CdZn4Te5 in I-4, temperature: 300
functional: r²SCAN
lattice thermal conductivity along the c axis at room temperature (BTE, r2SCAN): 7.94 W/m-K

CuAu2TaTe4 in P-42m, temperature: 300
functional: r²SCAN
lattice thermal conductivity along the c axis at room temperature (BTE, r2SCAN): 2.33 W/m-K